First-principles data

r2SCAN run on Y2Ga5 [C2/m, #12] finished: stiffness matrix element C11 = 180 GPa, stiffness matrix element C12 = 37.1 GPa, stiffness matrix element C13 = 47.4 GPa, stiffness matrix element C22 = 133 GPa, stiffness matrix element C23 = 48.9 GPa, stiffness matrix element C33 = 164 GPa